DFT results

formula & symmetry & method & remark & result \\
\hline
YIr$_{3}$B & No. 221 & r2SCAN & metallic, and in good metals electrons carry most of the heat & Pugh's ratio B/G 2.05; longitudinal sound velocity v$_{L}$ 5.07 km/s; transverse speed of sound 2.76 km/s; Debye-averaged speed of sound 3.07 km/s; Θ$_{D}$ 373 K; glass limit of κ$_{lat}$ 0.98 W/m-K \\
Ti$_{3}$CTe & No. 63 & r2SCAN & - & electronic DOS at the Fermi energy 0.57 per eV per atom \\